Simulation summary

| formula | symmetry | system | theory | median speed (heat carriers along the worst direction) [km/s] | median lifetime (heat carriers along the worst direction) [ps] |
|---|---|---|---|---|---|
| LaBiO2Se | P2_1/m | temp. 600 K | r2SCAN | 1.5 | 4.8 |